Simulation summary

[Boltzmann equation in r2SCAN+U] rhombohedral Mg4NiO5 (space group R-3m), temperature: 300: average phonon linewidth-to-frequency ratio at room temperature from the Boltzmann transport equation with r2SCAN+U = 0.86 %
[Boltzmann equation in r2SCAN+U] monoclinic RbCrV2O7 (space group P21/c), temperature: 300: average phonon linewidth-to-frequency ratio at room temperature from the Boltzmann transport equation with r2SCAN+U = 2.86 %, proportion of κ_lat due to intermode phonon tunnelling at room temperature (Boltzmann transport, r²SCAN+U) = 34.76 %
[Boltzmann equation in r2SCAN+U] tetragonal K2MnV2O7 (space group P-421m): average phonon linewidth-to-frequency ratio at room temperature from the Boltzmann transport equation with r2SCAN+U = 9.68 %
[Boltzmann equation in r2SCAN+U] WBO3 (space group R-3c), temperature: 300, grain: 20: average phonon linewidth-to-frequency ratio at room temperature from the Boltzmann transport equation with r2SCAN+U = 0.60 %, proportion of κ_lat due to intermode phonon tunnelling at room temperature (Boltzmann transport, r²SCAN+U) = 1.00 %
[Boltzmann equation in r2SCAN+U] tetragonal MgVO2 (space group P4/mmm), temperature: 300: average phonon linewidth-to-frequency ratio at room temperature from the Boltzmann transport equation with r2SCAN+U = 0.81 %, proportion of κ_lat due to intermode phonon tunnelling at room temperature (Boltzmann transport, r²SCAN+U) = 0.46 %